Computed values

| compound | space group | functional | convex hull distance ΔE_hull [meV per atom] | cohesion energy [eV atom⁻¹] | total density of states (TDOS) at E_F [per eV per atom] | band value of the electronic specific heat coefficient [mJ/(mol K²)] | crystallographic density D_x [g/cm3] | formation energy E_f calculated with spin–orbit coupling (SOC) [eV atom⁻¹] |
|---|---|---|---|---|---|---|---|---|
| HfZrTiNi₂Pd₂As₄ | Pm | r2SCAN | 21 | 4.98 | 0.10 | 2.6 | 8.62 | -0.820 |